Calculated properties

Br2 Cs2 O1 Rb2 (I4/mmm, tetragonal) was studied in r2SCAN+rVV10, where its V/N equals 38 Å³ per atom.